DFT results

| compound | symmetry | case | functional | result |
|---|---|---|---|---|
| Ta6WMo5(001) slab | Immm, No. 71 | film thickness 20.3 Å | PBEsol | density of states within about 0.2 eV of the Fermi level 0.734 states/eV per atom |
| half-Heusler ScPdBi | - | temperature: 300, bands: hse06, carriers: holes, doping: 19 | AMSET without the carriers' screening of phonons (r²SCAN's bands fitted to HSE06's, with spin-orbit coupling) | mobility of holes at 300 K by AMSET 635 cm²/(V s); mobility of holes at 300 K by AMSET along the second-best axis 635 cm²/(V s); share of polar phonons in the pure crystal's scattering of holes at 300 K 87 %; rate at which polar phonons scatter holes in the pure crystal at 300 K 6.8 per ps; mobility with 10¹⁹ holes per cm³ at 300 K by AMSET 338 cm²/(V s); conductivity with 10¹⁹ holes per cm³ at 300 K by AMSET 542 S/cm |
| VCoGa | P-62m, No. 189 | - | r2SCAN | largest spin moment within a sphere 0.71 μB |
| Yb3Co4Ge13 | Pm-3n | - | r2SCAN | mean Bader basin volume (Yb) 14.6 Å³; mean Bader basin volume (Co) 12.9 Å³; mean Bader basin volume (Ge) 18.0 Å³ |
| RbBiV2O6 | I-42m, No. 121 | - | WC | density of states within about 0.2 eV of the Fermi level 0.425 states/eV per atom; spin polarisation near the Fermi level 5.72 %; largest spin moment on one atom 0.287 μB |
| TlMnAlF6 | P312 | - | r²SCAN+U | effective density of valence states at 300 K 5.8e+20 per cm³; distance to the next valence band of its spin 0.00 eV; distance to the valence top of the other spin 1.21 eV |
| Ca3U2PuN6 | C2/m, No. 12 | - | r2SCAN | mean Bader charge (Ca) 1.44 e; mean Bader charge (U) 2.20 e; mean Bader charge (Pu) 1.80 e; mean Bader charge (N) -1.76 e |
| Ti2TaIr | P42/mmc, No. 131 | - | r2SCAN | states at the Fermi level per eV per atom of its element (Ti 3d) 0.75; states at the Fermi level per eV per atom of its element (Ta 5d) 0.54; states at the Fermi level per eV per atom of its element (Ir 5d) 0.29 |